DFT results

DFT-PBEsol run on monoclinic Ti5CrN6 (titanium chromium nitride) (C2/m, monoclinic) (remark: not the ground state) finished: magnetic moment = 1.97 μB/formula unit
DFT-r2SCAN run on tetragonal NaSr2AuO4 (sodium strontium gold oxide) (P4/mmm, tetragonal) finished: magnetic moment = 0.00 μB/formula unit
DFT-PBEsol run on Co3Ni3Sn2 (R3m) (remark: another spin order may be lower) finished: magnetic moment = 3.89 μB/formula unit
r2SCAN+rVV10 run on orthorhombic Sr2MnAs2 (strontium manganese arsenide) (Ibam, orthorhombic) finished: magnetic moment = 0.00 μB/formula unit
PBE+D3 run on C6H3N2Br5 (P1) finished: magnetic moment = 0.00 μB/formula unit
r2SCAN+rVV10 run on monoclinic NaPb2S4Sb (Cm, monoclinic) finished: magnetic moment = 0.00 μB/formula unit
DFT-r2SCAN run on rhombohedral Pt2Hf5N4 (platinum hafnium nitride) (R-3m, rhombohedral) finished: magnetic moment = 0.00 μB/formula unit
r2SCAN+U run on cubic CeMn3Cr4O12 (cerium manganese chromium oxide) (Im-3, cubic) finished: magnetic moment = 23.0 μB/formula unit
DFT-r2SCAN run on tetragonal NbNiSi2 (niobium nickel silicide) (P4/nmm, tetragonal) finished: magnetic moment = 0.00 μB/formula unit
optB86b-vdW run on KPt2Se3 (R-3m) finished: magnetic moment = 0.00 μB/formula unit
DFT-r2SCAN run on rhombohedral TlNbO3 (thallium niobium oxide) (R3m, rhombohedral) finished: magnetic moment = 0.00 μB/formula unit
r2SCAN+rVV10 run on orthorhombic B3FN2O (Pmmn, orthorhombic) finished: magnetic moment = 0.00 μB/formula unit